Calculated properties

crystal	symmetry	functional	unit cell volume [Å³]	number of atoms in the cell
intermetallic AgGa2	I4/mmm	PET-MAD-S 1.6 (machine-learned potential)	103.7	6